Calculated properties

Pd₁₀AgAu₅In₂Sn₂(0 0 1) surface [C2/m], slab: large | r2SCAN meta-GGA | adsorption energy of O by r2SCAN: 2.50 eV | adsorption energy of OOH by r2SCAN: 4.34 eV | adsorption energy of O less that of OOH by r2SCAN: -1.83 eV